Q: What does CHGNet 0.3.0 (machine-learned potential) give for Ba2Fe2OSe2F2 in I4/mmm?
A: The unit-cell volume (18 atoms) is 361.3 Å³ and the volume per atom is 20.07 Å³.

Task: estimate the DFT-PBEsol result for K$_3$BiS$_3$ in P2$_1$3.
Answer: unit-cell volume (Z = 4) 821.5 Å³ and volume per atom 29.34 Å³

Task: estimate the DFT-r2SCAN result for cubic CsPbBr3 in Pm-3m.
Answer: unit-cell volume (5 atoms) 209.2 Å³

Task: estimate the MACE-MPA-0 (machine-learned potential) result for Rb$_5$LiO$_6$ in Imm2.
Answer: unit-cell volume 520.1 Å³ and number of formula units Z 2

Task: estimate the DFT-r2SCAN result for Rb$_2$FeH$_4$ in I4/mmm.
Answer: unit-cell volume 293.9 Å³ and number of formula units Z 2

Q: What does MS1 give for Ca$_3$SrTa$_2$O$_9$ in P-3m1?
A: The unit-cell volume is 228.3 Å³ and the number of formula units Z is 1.

Q: What does RPBE give for Li$_2$AlInSe$_4$ in I-4?
A: The unit-cell volume is 421.7 Å³ and the number of atoms in the cell is 16.

Task: estimate the DFT-r2SCAN result for zinc-blende aluminium antimonide.
Answer: unit-cell volume 235.8 Å³ and number of formula units Z 4

Task: estimate the DFT-r2SCAN result for V$_4$SiSe$_4$S$_4$ in F-43m.
Answer: unit-cell volume (Z = 4) 1022 Å³

Q: What does vdW-DF2 give for NbRuNiCu in Pmmm?
A: The unit-cell volume (Z = 1) is 58.23 Å³ and the volume per atom is 14.56 Å³.

Task: estimate the DFT-r2SCAN result for SrFe2O6 in P-31m (remark: not the ground state).
Answer: unit-cell volume (9 atoms) 110.9 Å³ and volume per atom 12.32 Å³

Q: What does r2SCAN+U give for Li2UF5 in Cmmm?
A: The unit-cell volume (16 atoms) is 168.5 Å³ and the volume per atom is 10.53 Å³.